Simulation summary

| Formula | Space group | System | Method | Remark | Result |
|---|---|---|---|---|---|
| indium gallium zinc oxide | P2/m | W_In-N_O pair, ordered alloy | r2SCAN meta-GGA | N_O–W_In(+7) has rearranged away from the named sites; N_O–W_In(+7) may not be converged; N_O–W_In(+5) is lower with its parts further apart; the host may rearrange around N_O–W_In(+5); N_O–W_In(+5) may not be converged | E(7+/5+) - E_VBM -0.75 eV |
| NbNi2Rh6 intermetallic | C2/m | - | r2SCAN meta-GGA | - | EFG tensor eigenvalue Vzz for Nb -1.80 ×10²¹ V/m²; quadrupole asymmetry parameter for niobium 0.37; absolute value of eQV_zz/h at the niobium nucleus 13.9 MHz; position of the highest-frequency peak in the niobium NQR spectrum 2.29 MHz; EFG tensor eigenvalue Vzz for Ni 0.92 ×10²¹ V/m²; quadrupole asymmetry parameter for nickel 0.62 |
| Rb2Li5B7O14 | Ama2 | - | r2SCAN meta-GGA | - | high-frequency dielectric constant ε∞ 2.44; ionic part of the relative permittivity 3.50; refraction index 1.56; optical birefringence 0.023; normal-incidence reflectivity from ε∞ 0.048; clamped-ion polarisability 23.7 Å³ per formula unit |
| Ti5Al2C3 MAX phase | - | - | r2SCAN meta-GGA | - | median-to-maximum ratio of the plasma frequencies along the three principal axes 1; flat-surface absorptance averaged over the solar spectrum 49 %; luminous transmittance in daylight (200 nm film) 0.00 %; Q_LSP (−ε′/ε″) at 555 nm 0.00; reflectance R at λ = 555 nm 45 %; variation of reflectance R with polarisation at 555 nm 3 points |
| Cs2SnI4Br2 | C2/m | - | r²SCAN+rVV10 shifted to the HSE06 gap | - | refractive index in the long-wavelength limit 2.08; high-frequency dielectric constant ε∞ 4.32; optical constant n at 589 nm 2.20; static electronic birefringence 0.123; optical birefringence at 589 nm 0.145; direct absorption onset at α = 1 μm⁻¹ 1.60 eV |
| SrAuBi intermetallic | P63/mmc | - | r²SCAN+rVV10 | - | theoretical fundamental gap including spin–orbit effects 0.00 eV |
| C4H10Cl4S2Te | P21 | - | r²SCAN+rVV10 shifted to the HSE06 gap | - | direct absorption onset at α = 1 μm⁻¹ 3.14 eV; theoretical onset–gap separation (E_onset − E_gap) 0.01 eV; direct absorption onset at α = 10 μm⁻¹ 3.19 eV; linear absorption coefficient (direct transitions, 589 nm) 0.00 per μm; theoretical maximum power conversion efficiency of a 0.5 μm thick solar cell from direct absorption 3.1 % |
| TiCu2 | Cmcm | (010) surface, 4.5 Å film | SevenNet-l3i5 (machine-learned potential) | - | surface energy σ 1.48 J m-2 |
| Ta3Pt4 intermetallic | - | slab cut parallel to the (110) plane, approximately 7 Å thick, with Ti on the outermost Ta sites | HSE06 hybrid DFT | - | E_vac − EF 4.66 eV |
| BaBiSbO6 | P-31c | Sb vacancy | HSE06 hybrid DFT | - | E(3+/2+) - E_VBM 0.97 eV; E_CBM - E(3+/2+) 2.39 eV; E(2+/+) - E_VBM 1.38 eV; E_CBM - E(2+/+) 1.98 eV; E(+/0) - E_VBM 2.22 eV; E_CBM - E(+/0) 1.14 eV |
| CsKSbH | P3m1 | - | r2SCAN meta-GGA | - | volume 38.6 Å3/atom |
| Pmn21 Cu2CdSiSe4(010) on I-42d CuPN2(110) | - | - | r²SCAN+rVV10 with HSE06 band edges | - | valence band offset ΔEv (positive if lower in CuPN2) 0.480 eV; conduction band offset ΔEc (positive if lower in CuPN2) -1.23 eV |
| Pd2Te | I4/mmm | - | r2SCAN meta-GGA | - | optical reflectivity R at 450 nm 55 %; optical reflectivity R at 550 nm 58 %; optical reflectivity R at 633 nm 57 %; optical reflectivity R at 650 nm 56 % |
| amorphous Si48C38H14 (2.254 g/cm3) | - | - | r2SCAN meta-GGA | a learned potential made the glass | static dielectric constant 10.607 |
| Ge5Si9C2 | Pm | neutral Si-on-Ge antisite (next to 2 Ge and 2 Si), 32-atom cell, from the pure elements | LAK | doubtful: it includes the strain energy of another functional's geometry | formation energy E_f -0.29 eV |
| yttrium zinc silicide (Y3Zn4Si4) | Immm | (100) facet, outermost layer Y3Zn4Si4, subsurface Y3Zn4Si4 | r2SCAN meta-GGA | - | E_vac − EF 4.09 eV |
| GaSi28C3 | I-43m | - | B3LYP | - | volume 18.5 Å3/atom |
| CaAg6Ge2 | P4/mmm | - | r²SCAN+rVV10 | - | volume 18.7 Å3/atom |
| FePt2Au intermetallic | P4/mmm | - | r2SCAN meta-GGA | metallic, and in good metals electrons carry most of the heat | bulk/shear modulus ratio 3.84; vl 3.94 km/s; shear sound velocity 1.73 km/s; average speed of sound 1.95 km/s; Debye temperature 235 K; minimum phonon thermal conductivity 0.67 W/(m K) |
| potassium sodium oxide (KNaO) | P4/nmm | - | r2SCAN meta-GGA | - | energy above the convex hull 2 meV/atom; atomisation energy per atom 2.85 eV/atom; density ρ 2.67 g/cm^3 |
| Hf6C | R-3 | spin-orbit: if heavy | the bands' velocities (r²SCAN, with PBEsol's spin-orbit correction) | - | Drude plasma energy at the r2SCAN level, with any correction for the spin-orbit interaction 1.71 eV |
| cesium sodium palladium hydride (CsNaPdH2) | I4mm | (001) biaxial strain, ε = -0.75% | r²SCAN+D3(BJ)-ATM | - | volume 21.6 Å3/atom |
| titanium cobalt arsenide (TiCoAs) | Pnma | - | r2SCAN meta-GGA | - | EFG tensor eigenvalue Vzz for Ti -2.42 ×10²¹ V/m²; quadrupole asymmetry parameter for titanium 0.12; absolute value of eQV_zz/h at the titanium nucleus 14.4 MHz; position of the highest-frequency peak in the titanium NQR spectrum 3.09 MHz; EFG tensor eigenvalue Vzz for Co 1.24 ×10²¹ V/m²; quadrupole asymmetry parameter for cobalt 0.39 |
| YSe2F | P21/c | - | r²SCAN+rVV10 | - | theoretical bandgap 0.68 eV |
| CsZr12Si12Te8Se4I | Cmmm | - | r²SCAN+rVV10 | - | ΔE vs. competing phases 18 meV/atom; DOS at EF 0.16 per eV per atom |
| Ba3MgRuIrO9 | P-3m1 | - | r2SCAN meta-GGA | - | bulk modulus B 116 GPa |
| Mg3BiN | Pm-3m | - | HSE06 + spin-orbit coupling | - | intrinsic electrical conductivity divided by the relaxation time at 600 K 0.0023 ×10¹⁸ per Ω m s; intrinsic electrical conductivity divided by the relaxation time at 900 K 0.055 ×10¹⁸ per Ω m s |
| barium iridium telluride (BaIrTe3) | Pnma | - | r²SCAN+rVV10 | - | volume 29.9 Å3/atom |
| Ni2GeSb | Pmmn | - | r2SCAN meta-GGA | - | magnetic moment 0.00 μB/atom |
| Li3Rh2IrO6 | C2/m | - | r2SCAN meta-GGA | - | E(VB) − E(VB−1) 0.08 eV |
| zinc nickel oxide (Zn2NiO4) | P4122 | temperature: 300 | HSE06 hybrid DFT | - | lattice thermal conductivity along the most conductive direction at 300 K from the Boltzmann transport equation with HSE06 15.99 W/(m K); orientation-averaged phonon thermal conductivity at 300 K excluding phonon-isotope scattering (BTE with the HSE06 hybrid functional) 14.99 W/(m K); four-phonon scattering rate normalized to the total rate for heat-carrying phonons at 300 K (BTE at the HSE06 level) 4.4 %; phonon mean free path at 50% cumulative lattice thermal conductivity at 300 K (BTE, HSE06) 199.8 nm; κL along a at 300 K (HSE06, BTE) 14.06 W/(m K); lattice thermal conductivity along the b axis at 300 K from the Boltzmann transport equation with HSE06 14.06 W/(m K) |
| Y3CmV4O16 | C222 | - | r2SCAN meta-GGA | - | volume 13.5 Å3/atom |